Simulation summary

Calculations on substitutional sodium on the yttrium site in cubic yttrium sesquioxide (8a (0, 0, 0)) with r²SCAN with HSE06 band edges (remark: further charges may be stable) yield an emission width at 300 K (electron capture at charge -1) of 0.64 eV.

With r²SCAN with HSE06 band edges, we obtain for Mg on Y's site in NaYRuH6 in F-43m (remark: further charges may be stable) an emission width at 300 K (electron capture at charge 0) of 0.58 eV.

Calculations on a native zirconium interstitial in Zr$_{3}$La$_{4}$O$_{12}$ in P1 with r²SCAN with HSE06 band edges yield an emission width at 300 K (hole capture at charge +3) of 0.58 eV.

Calculations on a missing fluorine atom in t-aluminium trifluoride (8j site at (0.12, 0.12, 0.09)) with r²SCAN with HSE06 band edges yield an emission width at 300 K (hole capture at charge 0) of 1.02 eV.

With r²SCAN with HSE06 band edges, we obtain for substitutional silicon on the phosphorus site in Zn$_{7}$P$_{10}$ in Fdd2 (16b site (0.05, 0.37, 0.6)) an emission width at 300 K (electron capture at charge 0) of 0.24 eV.

With r²SCAN+rVV10 with HSE06 band edges, we obtain for a native bismuth interstitial in guanajuatite (dibismuth triselenide) an emission width at 300 K (hole capture at charge +1) of 0.29 eV.

With r²SCAN with HSE06 band edges, we obtain for substitutional manganese on the tantalum site in TaBi$_{3}$O$_{7}$ in P$\bar{1}$ (1b site (0, 0, 0.5)) (remark: further charges may be stable) an emission width at 300 K (hole capture at charge -2) of 0.64 eV.

With r²SCAN+rVV10 with HSE06 band edges, we obtain for substitutional iron on the copper site in CuYBaTe$_{3}$ in Cmcm an emission width at 300 K (hole capture at charge 0) of 0.27 eV.